Simulation summary

1. orthorhombic BeHfTe in Cmcm: r2SCAN with the coupling to phonons electronic specific heat coefficient γ calculated with r2SCAN 2.07 mJ/(mol K²)